First-principles data

Q: What does N12 give for monoclinic Ba₃Sr₃Au₄Zn₄As₈ (C2/m) (remark: doubtful: it includes the strain energy of another functional's geometry)?
A: The enthalpy of mixing ΔH_mix from the P3̄m1 end members Ba₃Au₂Zn₂As₄ and Sr₃Au₂Zn₂As₄ is 6.987 meV per atom.